Computed values

La2ZnO4 (Pnma)
functional: r2SCAN+rVV10
unit cell volume (Z = 4): 476.3 Å³

Sr2Sc2O5 (C2/m)
functional: SevenNet-0 (machine-learned potential)
conventional cell volume (18 atoms): 274.0 Å³
volume per atom: 15.22 Å³

Ag2Pt5Cu (I4/mmm)
functional: rVV10
volume of the conventional unit cell (Z = 2): 259.5 Å³
volume per atom: 16.22 Å³

B20 RuGe
functional: DFT (LDA)
volume of the unit cell: 110.3 Å³
number of atoms in the cell: 8
volume per atom: 13.78 Å³

CsAsTe2 (R3m)
functional: PBEsol+D3(BJ)
cell volume V (hexagonal axes, Z = 3): 399.2 Å³
volume per atom: 33.26 Å³

NaMn2HO2 (Cc)
functional: DFT (r2SCAN)
unit cell volume: 306.5 Å³
number of formula units Z: 4
volume per atom: 12.77 Å³

CuCo2F9 (C2)
functional: r2SCAN+U
unit cell volume: 323.0 Å³
number of atoms in the cell: 24
volume per atom: 13.46 Å³

InGaTe2 (P63mc)
functional: vdW-DF-cx
cell volume: 260.0 Å³
number of formula units Z: 2